crystal & symmetry & case & method & remark & result \\
\hline
CrFe$_5$Ni$_6$ & #12 & - & r2SCAN & - & Cr-3d N(E$_F$) per eV per Cr atom 0.95; Fe-3d N(E$_F$) per eV per Fe atom 0.50; Ni-3d N(E$_F$) per eV per Ni atom 0.36 \\
Li6OsN4 & P42/nmc & - & PBEsol+DMFT at 600 K & - & percentage of magnetic-ion-derived states at the poorer edge of the DMFT gap E$_g$, reported as 0 if E$_g$ is zero or set by a wide band 0.00 % \\
TiMn2 on 4H-SiC(000-1) & - & - & r2SCAN with HSE06 band edges & this method failed its lab check & E$_c$ − E$_F$ at the interface 1.56 eV; E$_F$ − E$_v$ at the interface 1.57 eV \\
Sc$_2$ZrAl & #139 & - & r2SCAN & - & Bader partial charge averaged over Sc sites 1.08 e; Bader partial charge averaged over Zr sites -0.48 e; Bader partial charge averaged over Al sites -1.67 e \\
MgAlIn$_2$ & #119 & (001) in-plane biaxial strain of +1.5% & HSE06 & - & min. optical phonon freq. at Γ (imag. as negative) 83.70 cm⁻¹ \\
Ag$_2$CoI$_4$ & #111 & ↑↑↓ & rVV10 & - & magnetic moment 0.14 Bohr magnetons per atom \\
Sc$_2$CoCu & #123 & - & r2SCAN & - & EFG V$_{zz}$ (Sc) 0.20 ×10²¹ V/m²; EFG asymmetry parameter η at the Sc site 0.00; magnitude of C$_Q$(Sc) 1.04 MHz; max. NQR freq. (Sc) 0.224 MHz; EFG V$_{zz}$ (Co) 0.72 ×10²¹ V/m²; EFG asymmetry parameter η at the Co site 0.00 \\
trechmannite AgAsS$_2$ & - & - & r2SCAN & - & ω$_{max}$ 391 cm⁻¹; highest zone-centre LO frequency 388 cm⁻¹; phonon band center 171 cm⁻¹; Θ$_D$ from the first moment of the phonon DOS 329 K; largest phonon band gap 30 cm⁻¹; zero-point energy 31.9 meV atom⁻¹ \\